## alpha-GaAsO₄, oxygen vacancy defect, site 6c at 0.1 0.7 0.79
r2SCAN with HSE06 band edges results
remark: further charges may be stable
PL FWHM (300 K, electron capture, initial charge +2): 0.76 eV

## ScPdPt (space group P63/mmc)
DFT (r2SCAN) results
ΔEf: -1.06 eV/atom

## Ba2Ga5Ge3 (space group P-4m2)
DFT (r2SCAN) results
average Ba Bader charge: 1.25 e
average Ga Bader charge: -0.22 e
average Ge Bader charge: -0.47 e

## MgGa2GeN4 (space group I-42m), Ga on Ge's site, in the growth that favours it most
r2SCAN with HSE06 band edges results
remark: further charges may be stable
defect formation energy at the valence band maximum (q = +1): 2.52 eV
defect formation energy at the valence band maximum (q = 0): 1.87 eV
defect formation energy at the valence band maximum (q = -1): 2.69 eV

## cubic HfRuRhGa (space group F4̄3m)
DFT (r2SCAN) results
average atomic basin volume of hafnium from Bader analysis: 11.9 Å^3
average atomic basin volume of ruthenium from Bader analysis: 18.1 Å^3
average atomic basin volume of rhodium from Bader analysis: 18.0 Å^3
average atomic basin volume of gallium from Bader analysis: 12.5 Å^3

## CrAt2 (space group C2/m)
r2SCAN+rVV10 results
hole effective mass at 8° from [101̄]: 1.2 m₀
hole effective mass at 8° from [101]: 3.6 m₀
m*h,b: 4.6 m₀

## monoclinic HgCN₂ (space group P2₁/c)
r2SCAN+rVV10 and r2SCAN results
average longitudinal optical (LO) phonon energy: 28 meV

## orthorhombic MnIr₄Al₃ (space group Pmmm)
DFT (r2SCAN) results
density of states at the Fermi level with spin-orbit coupling: 0.22 per eV per atom
cohesive energy with SOC: 5.83 eV/atom

## orthorhombic Te₂SO₇ (space group Pmn2₁), interstitial hydrogen, in the growth that favours it most
r2SCAN+rVV10 with HSE06 band edges results
formation energy (EF = Eg/2): 0.62 eV

## zinc-blende InP (space group F4̄3m), hole carriers
HSE06 + spin-orbit coupling results
max. power factor/τ (Seebeck magnitude ≥ 100 μV/K, T = 300 K): 12 ×10¹⁰ W/(m K² s)

## monoclinic GaAl₅P₄As₂ (space group Cm), neutral arsenic vacancy defect (next to 2 Al and 2 Ga), 36-atom cell
B3LYP results
maximum site-projected spin moment: 0.084 μ_B

## trigonal Rb₃Na₂PuF₉ (space group P3̄m1)
r2SCAN shifted to the HSE06 gap results
ordinary-ray index of refraction at a wavelength of 589 nm: 1.44
index of refraction for c-polarized light (589 nm): 1.46

## monoclinic InAlGa₂P₃As (space group Pm)
hybrid DFT (HSE06) results
frequency of the highest optical mode at Γ in the computed cell: 432.4 1/cm
excess enthalpy over a mechanical mixture of Amm2 InGa₃P₃As and Amm2 InAl₃P₃As: -0.603 meV per atom

## triclinic TlPuGeO₅ (space group P1̄)
DFT (r2SCAN) results
energy above the ground-state hull: 92 meV per atom
cohesive energy Ec: 5.07 eV/atom
ρ: 8.18 g/cm^3
formation energy with SOC: -2.159 eV/atom

## ZrOs₂ on a GaN(0001) substrate
r2SCAN with HSE06 band edges results
remark: this method failed its lab check
n-type Schottky barrier height: 0.67 eV
p-type Schottky barrier height: 2.48 eV

## tetragonal Ga₂GePo (space group I4̄2d)
r2SCAN+rVV10 results
shortest Ga–Ge distance: 2.44 Å
shortest Ga–Po distance: 2.82 Å

## rhombohedral Hf₄Co₂Cu (space group R3̄m)
DFT (r2SCAN) results
remark: doubtful
V/N: 17.2 Å3/atom

## monoclinic CaVO₂ (space group C2/m)
hybrid DFT (HSE06) results
net spin moment: 0.00 μ_B/atom

## tetragonal Tb₂Pd₂Pb (space group P4/mbm)
DFT (r2SCAN) results
ω_max: 164 1/cm
⟨ωph⟩: 90 1/cm
Debye temperature from the first moment of the phonon density of states: 173 K
maximum phonon gap width Δω_max: 24 1/cm
ZPE: 16.8 meV per atom
cV(298 K): 0.166 J/(g K)

## tetragonal MnInAlSe₄ (space group I4̄), at 600 K
r2SCAN+rVV10 results
phonon thermal conductivity along the a axis: 2.0 W m⁻¹ K⁻¹
b-axis lattice thermal conductivity: 2.0 W m⁻¹ K⁻¹
c-axis lattice thermal conductivity: 3.0 W m⁻¹ K⁻¹

## monoclinic Tl₂Mn₃Cl₈ (space group C2/m)
r2SCAN+U+rVV10 results
ΔEf: -1.48 eV/atom

## monoclinic Na₂InNpS₄ (space group P2/m)
DFT (r2SCAN) results
abs(m_spin) on Np (SOC): 3.41 μ_B

## trigonal Pd₂Te₃ (space group P3̄m1)
r2SCAN+rVV10 results
pressure derivative of the highest mode frequency: 2.5 cm-1/GPa
Grüneisen constant of the highest-frequency vibration: 1.05
minimum mode Grüneisen parameter for frequencies at or above 50 cm-1: 0.8
bulk modulus: 73 GPa

## trigonal In₃GaSe₄ (space group P3m1), lead at the gallium position, 1 in 4
hybrid DFT (HSE06) results
calculated E_gap (HOMO-LUMO): 0.000 eV

## Fe7Ni3 (space group P4/mmm), double counting: fixed, bands: pbesol, kelvin: 600
PBEsol+DMFT at 600 K with a fixed double counting results
percentage of magnetic-ion-derived states at the poorer edge of the DMFT gap Eg, reported as 0 if Eg is zero or set by a wide band: 0.00 %

## tetragonal VZnAl₂ (space group P4/mmm)
DFT (r2SCAN) results
elastic modulus c11: 212 GPa
elastic modulus c12: 69.5 GPa
elastic modulus c13: 58.6 GPa
elastic modulus c33: 187 GPa
elastic modulus c44: 96.0 GPa
elastic modulus c66: 99.8 GPa

## W3Co on amorphous HfSiO4
DFT (r2SCAN) results
remark: a learned potential made the glass
vacuum WF of the gate electrode with the dielectric removed: 4.244 eV
W_sep (unrelaxed): 1.748 J/m2

## HfTiZr2N (space group Pmmm)
DFT (r2SCAN) results
V/N: 17.5 Å3/atom

## orthorhombic Ta₃Ge₂Si₄ (space group C222)
hybrid DFT (HSE06) results
D(E) averaged from about 0.2 eV below to about 0.2 eV above EF: 0.290 states/eV per atom

## TiSnSe4 (space group P2/c), sheet, 2 layers
rVV10 results
cleavage energy: 0.42 J/m2

## Sc2FeRu2Al (space group Cmcm)
DFT (r2SCAN) results
rigidity modulus: 49 GPa
elastic modulus: 132 GPa

## orthorhombic Mg₂CdS₃ (space group Fdd2), interstitial hydrogen, in the growth that favours it most
r2SCAN with HSE06 band edges results
defect formation energy at the valence band maximum (q = +1): -0.23 eV
defect formation energy at the valence band maximum (q = -1): 4.53 eV